{"compound": "Hg2MoO4·H2O", "space_group": "C2/c", "system": "no spin", "method": "r²SCAN+rVV10", "ΔEf [eV per atom]": -1.26}